DFT results

| Crystal | Symmetry | Method | Remark | Result |
|---|---|---|---|---|
| Cu2In | Fd-3m | LDA | - | conventional cell volume (Z = 8) 339.0 Å³ |
| SnAg | I4_1/amd | r²SCAN-L | - | volume of the unit cell (8 atoms) 177.6 Å³ |
| Cu2BeSiTeSe3 | Pm | PET-OMat-S (machine-learned potential) | - | cell volume 348.7 Å³; number of formula units Z 2 |
| PdBaGe2 | Cmcm | r²SCAN | - | unit cell volume 377.0 Å³; number of atoms in the cell 16 |
| Hf6C2O | P-31m | rev-vdW-DF2 | - | unit cell volume 141.0 Å³; number of formula units Z 1 |
| Cu2LiRbBr4 | I222 | PET-OMAD-S (machine-learned potential) | - | volume of the unit cell 454.2 Å³; number of formula units Z 2 |
| BiAu4Sr4Sb3 | P-43m | r²SCAN | - | cell volume V (12 atoms) 349.5 Å³ |
| Ta2Ba3O7 | I4/mmm | r²SCAN | - | volume of the conventional unit cell 361.0 Å³; number of atoms in the cell 24 |
| Zn15GeSe16 | I-43m | HSE | - | cell volume V (Z = 2) 1514 Å³ |
| Sr2LiAuIn4 | Amm2 | GGA-PBEsol | - | unit cell volume (Z = 2) 401.5 Å³; volume per atom 25.09 Å³ |
| Zr2VRu3Si3 | Amm2 | LDA | doubtful | conventional cell volume 262.6 Å³; number of formula units Z 2; volume per atom 14.59 Å³ |
| Zn3TiO5 | Pc | r²SCAN | - | cell volume V 398.9 Å³; number of formula units Z 4 |